optPBE-vdW predicts that trigonal Cu4Co3Nb3 (space group P3m1, trigonal) has a net moment of 0.43 μB per atom.